* CsTaSe3 (Cmc21): r²SCAN+rVV10 unit cell volume 604.4 Å³, number of formula units Z 4
* tetragonal In2CuPdAu2 (P-4m2, tetragonal): HSE06 volume of the conventional unit cell 121.8 Å³, number of atoms in the cell 6
* rhombohedral ordered CaS0.5Se0.5 (R-3m, rhombohedral): WC conventional cell volume (hexagonal axes, 12 atoms) 286.3 Å³
* tetragonal Sn2PtLu (P4/mmm, tetragonal): PBEsol volume of the unit cell (4 atoms) 82.19 Å³
* orthorhombic ZnCu2SiO4 (C222, orthorhombic): HSE06 cell volume 210.2 Å³, number of atoms in the cell 16
* tetragonal Sc4Sr2As3O2 (I4/mmm, tetragonal): r2SCAN unit cell volume 438.5 Å³, number of atoms in the cell 22
* rhombohedral GaAlO3 (R3c, rhombohedral): HSEsol unit cell volume (hexagonal axes, Z = 6) 265.6 Å³, volume per atom 8.853 Å³
* rhombohedral BiEu2As (R-3m, rhombohedral): r2SCAN cell volume (hexagonal axes, 12 atoms) 380.2 Å³, volume per atom 31.68 Å³
* titanium dioxide(B) (C2/m, monoclinic): rigid-ion Morse (force field) (remark: doubtful: it relaxed to a cell whose proportions differ from the given one's by over 8%) cell volume (Z = 8) 294.1 Å³, volume per atom 12.26 Å³
* tetragonal GaCo2Nb2 (P4/mbm, tetragonal): r2SCAN volume of the conventional unit cell (10 atoms) 141.6 Å³
* tetragonal V4BaK2N8 (P4mm, tetragonal): r2SCAN volume of the unit cell 231.6 Å³, number of formula units Z 1
* monoclinic Ga5NPAs3 (Cm, monoclinic): mBEEF (remark: doubtful: the cell isn't fully relaxed) cell volume V (Z = 2) 394.2 Å³
* cubic calcium zirconate (Pm-3m, cubic): WC volume of the unit cell (5 atoms) 68.82 Å³
* orthorhombic BiLa4Sb (Fmm2, orthorhombic): SevenNet-l3i5 (machine-learned potential) unit cell volume 809.4 Å³, number of atoms in the cell 24, volume per atom 33.73 Å³
* Sc2YAlN4 (Cm): r2SCAN unit cell volume (48 atoms) 569.4 Å³, volume per atom 11.86 Å³
* antifluorite lithium sulfide: LDA unit cell volume (Z = 4) 172.6 Å³
* rhombohedral silver antimony sulfide (R-3m, rhombohedral): PBE unit-cell volume (hexagonal axes, 12 atoms) 258.3 Å³
* monoclinic sodium hydrogen selenide (P21/m, monoclinic): r2SCAN unit cell volume 116.0 Å³, number of atoms in the cell 6
* ZrOTe (P4/nmm): PBEsol cell volume 116.3 Å³, number of atoms in the cell 6
* monoclinic mercury(II) molybdate (C2/c, monoclinic): r²SCAN+D4 unit cell volume (Z = 4) 325.9 Å³
* pyrite-type copper disulfide: r²SCAN+rVV10 volume of the unit cell 190.8 Å³, number of formula units Z 4, volume per atom 15.90 Å³
* tetragonal Ga2Pd (I4/mcm, tetragonal): HSE12s cell volume V (Z = 4) 198.0 Å³
* Ag3AsO4 (P-43n): r2SCAN unit-cell volume 231.5 Å³, number of atoms in the cell 16, volume per atom 14.47 Å³
* LaNi2PN (Cmcm): r2SCAN cell volume 274.4 Å³, number of atoms in the cell 20, volume per atom 13.72 Å³